First-principles data

Co6H (P-3m1)
functional: DFT-r2SCAN
mean surface energy of the equilibrium shape: 1.79 J/m²
share of the equilibrium shape on its main form of face: 44.8 %
flatness of the equilibrium shape: 1.89
elongation of the equilibrium shape: 1
formation energy of a 5 nm particle: 0.191 eV per atom

BiSbSeTe$_{2}$ (#8)
functional: r²SCAN+D3(BJ)
mean spacing of the layers: 10.12 Å

Rb$_{2}$TiF$_{6}$ (#186)
functional: DFT-r2SCAN
gap slope with pressure: 9.1 meV/GPa
calculated gap slope with log volume: -0.22 eV
calculated least direct gap slope with log volume: -0.22 eV
hydrostatic bulk modulus: 24.6 GPa

4H-AlN (#186), silicon at the nitrogen position, 2a (0, 0, 0.31)
functional: r²SCAN with HSE06 band edges
remark: further charges may be stable
transition level above valence band (0/-1): 3.17 eV
transition level below conduction band (0/-1): 2.14 eV

B1 MgO, interstitial hydrogen atom
functional: DFT-HSE06
remark: shallow levels aren't counted
highest stable charge: 1 e
lowest stable charge: -1 e

PtPd$_{2}$Au (#123)
functional: DFT-HSE06
calculated band gap: 0.0 eV

CaPbBi$_{2}$O$_{6}$ (#146)
functional: r²SCAN shifted to the HSE06 gap
onset of direct absorption at 1 per μm: 3.51 eV
calculated onset above band gap: 0.07 eV
onset of direct absorption at 10 per μm: 3.52 eV
direct absorption at 589 nm: 0.00 per μm
efficiency of an ideal solar cell 0.5 μm thick by direct absorption: 1.2 %

TaPdZn$_{2}$ (#123)
functional: DFT-r2SCAN
interband ε2 (3 eV): 13
interband ε2 (5 eV): 8.5